Simulation summary

crystal; space group; case; theory; result
AuCa2IO2; R-3m, #166; ε_biax = +1.5% in the (10-10) plane; DFT-HSE06; "calculated smallest direct gap 3.587 eV; median optical transition energy 7.523 eV"
K3S4Sb; I-43m, #217; -; r2SCAN+rVV10 shifted to the HSE06 gap; "photon energy hν at the 10 per micron onset of direct absorption 3.83 eV; absorption coefficient at 589 nm from direct transitions 0.00 per μm; ideal solar conversion efficiency of a 0.5 micron thick PV cell without phonon-assisted absorption 0.7 %"
Ba2NiGe3; Fmmm; -; DFT-r2SCAN; B0 53 GPa
Ir5Mg; R32, #155; -; DFT-r2SCAN; "plasma frequency ωp 3.32 eV; square root of the mean-square Fermi velocity 2.23 ×10⁵ m/s; ρ0λ product 11.1 ×10⁻¹⁶ Ω m²; ħω_p,min 2.92 eV; maximum Drude plasma frequency 4.00 eV; best-axis ρλ 8.28 ×10⁻¹⁶ Ω m²"
CoHfRh2; P4/mmm, #123; -; DFT-r2SCAN; "DOS near EF (about ±0.2 eV) 0.525 states/eV per atom; average Fermi velocity 4.601 10⁵ m/s; spin polarisation of the electronic states near the Fermi level -46.65 %; maximum local spin moment 2.080 μB"
V4O7F5; P1; -; r2SCAN+U; mean atomic volume 12.5 Å^3/atom
Na3MgHP2O8; P-1; (101) surface, ending in half a plane of NaH over NaO, from the bulk band edges; DFT-HSE06; CBM depth below vacuum -0.19 eV
C13H18ClNO2S; P-1, #2; -; r2SCAN+rVV10; "average QTAIM charge of C 0.02 e; average QTAIM charge of H 0.06 e; average QTAIM charge of O -1.39 e; average QTAIM charge of N -1.44 e; average QTAIM charge of S 3.20 e; average QTAIM charge of Cl -0.32 e"